First-principles data

Within r²SCAN, a neutral missing oxygen atom in alpha-quartz SiO$_2$ (O-rich conditions) is found to have an E$_f$ of 5.60 eV.
Within r²SCAN, a neutral O vacancy (site 4 of 4) in WTiIr2O8 (Cmm2) (24-atom cell, from the pure elements) is found to have an E$_f$ of 4.02 eV.
TaMnO$_4$ (C2/m, monoclinic) was studied in r²SCAN+U, where its DOS effective mass m$_d$* of the conduction band equals 4.8 mₑ, its N$_C$ (300 K) equals 2.7e+20 per cm³, its separation between the lowest conduction band and the next one of the same spin equals 1.71 eV, its hole effective mass equals 9.2 mₑ, its effective hole mass for density of states calculations equals 14 mₑ and its effective density of states in the valence band at 300 K equals 1.3e+21 per cm³.
Pt$_2$CoCr (I4/mmm, tetragonal) was studied in r²SCAN, where its magnitude of e²qQ/h at the Co site equals 43.5 MHz.
ZnCu$_4$La$_2$Si$_3$ (P-4m2, tetragonal) was studied in r²SCAN, where its plasma energy equals 4.51 eV, its root-mean-square Fermi velocity equals 5.90 ×10⁵ m/s, its electrical resistivity times electron MFP equals 15.0 ×10⁻¹⁶ Ω m², its lowest free-carrier plasma energy equals 3.84 eV, its maximum plasma energy ħω_p equals 4.81 eV and its resistivity scaling figure of merit ρλ for the best axis equals 13.0 ×10⁻¹⁶ Ω m².
Within r²SCAN, Tc$_2$LaGe$_2$ (C2/m, monoclinic) is found to have a cell volume per atom of 19.4 A^3/atom.
Within r²SCAN+U, Fe$_2$MgCu$_3$O$_8$ (R-3m, rhombohedral) is found to have a net magnetic moment μ of 0.36 Bohr magnetons per atom.
Within r²SCAN, Ba$_5$Ge$_2$ (C2/c, monoclinic) is found to have an electron population outside the atomic regions per formula unit of 0.32.
Within r²SCAN+rVV10, Sn$_3$BiTe$_4$ (R-3m, rhombohedral) is found to have a DOS at the Fermi level (SOC included) of 0.46 per eV per atom.
Within HSE06, the (100) brannerite-type V$_2$ZnO$_6$ surface (terminated by half a layer of Zn over O, from the bulk band edges) is found to have a surface electron affinity of 4.59 eV.
Within r²SCAN, SnTmLi (P6$_3$mc, hexagonal) (remark: metallic, and in good metals electrons carry most of the heat) is found to have a K/μ of 1.24, a compressional wave velocity of 4.10 km/s, a transverse sound velocity of 2.56 km/s, an average speed of sound of 2.82 km/s, a characteristic Debye temperature Θ of 298 K and an amorphous limit of the lattice thermal conductivity of 0.65 W m-1 K-1.
Within HSE06, ZnBe$_6$C$_2$N$_2$ (R-3m, rhombohedral) is found to have a computed minimum direct band gap of 3.84 eV.
Within r²SCAN, Al$_2$GaN$_3$ (Cm, monoclinic) (300 K) is found to have a phonon thermal conductivity of 130 W m-1 K-1, an isotopically pure lattice thermal conductivity of 130 W m-1 K-1, a κ$_L$ at 100 nm grain size of 34 W m-1 K-1, a thermal diffusivity of the lattice of 53 mm²/s, a volumetric heat capacity at constant volume of 2.45 MJ/(m³ K) and a heat-capacity-weighted mean anharmonic linewidth relative to frequency (%) of 0.26.
Within HSE06, Gd2US5 (Pnma) is found to have a computed bandgap energy of 1.61 eV.
SrO (P63/mmc) was studied in r²SCAN shifted to the HSE06 gap, where its refractive index n (λ → ∞) equals 1.84, its ε$_∞$ equals 3.38, its index of refraction at 589 nm equals 1.87, its Δn(λ → ∞) equals 0.000, its 589 nm birefringence equals 0.002 and its reciprocal dispersive power equals 36. In experiments on SrO (rock-salt, Fm-3m), the refractive index is 1.88 (at 535 nm). In experiments on SrO (rocksalt, Fm-3m), the electronic permittivity is 3.46.
Within r²SCAN, PuSc$_2$AgO$_8$ (C2/m, monoclinic) is found to have a DOS effective mass m$_d$* of the conduction band of 1.3 mₑ, a N$_C$ (300 K) of 3.6e+19 per cm³, a separation between the lowest conduction band and the next one of the same spin of 0.49 eV, a hole effective mass of 3.0 mₑ, an effective hole mass for density of states calculations of 6.3 mₑ and an effective density of states in the valence band at 300 K of 3.9e+20 per cm³.
ordered Hf$_{1.5}$Ti$_{0.5}$SnC (P3m1, trigonal) was studied in r²SCAN, where its unscreened Drude plasma energy equals 4.92 eV, its smallest principal Drude plasma energy ħω_p equals 3.28 eV, its lowest plasmon energy equals 17.30 eV, its solar absorptance α$_s$ (opaque) equals 46 %, its light transmittance τ$_v$ of a 10 nm layer equals 27 % and its width of the hyperbolic region equals 0.00 eV.
Within r²SCAN, Cu$_3$PdLa$_2$ (Fmmm, orthorhombic) is found to have a cell volume per atom of 21.1 A^3/atom.
Sr2PdSi3 (P6/mmm) was studied in r²SCAN, where its reflectance dip wavelength equals 660 nm and its minimum reflectance of the dip equals 34 %.
Within PET-OMAD-S (machine-learned potential), Zn$_2$AuZr (F-43m, cubic) is found to have a softest optical mode frequency at q = 0 (negative if unstable) of 114.6 cm⁻¹.
Within r²SCAN+rVV10, W(110) on In2O3(11−20) (corundum structure) (remark: this method failed a lab check: a work of adhesion's change between two substrates) is found to have an interfacial cleavage energy of 3.38 J m⁻², a work of adhesion W$_{ad}$ (at most 2γ_metal) of 3.38 J m⁻² and a θ$_c$ of 98 deg.
InGaAgLa (F-43m, cubic) was studied in PBEsol, where its G$_{VRH}$ equals 19.61 GPa, its modulus of elasticity (Hill average) equals 53.79 GPa, its elastic stiffness coefficient c$_{11}$ equals 97.02 GPa, its elastic stiffness coefficient c$_{12}$ equals 56.36 GPa, its elastic stiffness coefficient c$_{44}$ equals 19.14 GPa and its ν$_H$ equals 0.372.
Within MACE-MPA-0 (machine-learned potential), AgK$_5$O$_2$Te (P4/mmm, tetragonal) is found to have a ΔH$_f$ of -1.08 eV per atom.
In$_3$S$_2$ (C2/m, monoclinic) was studied in r²SCAN, where its ΔH$_f$ equals -0.47 eV per atom.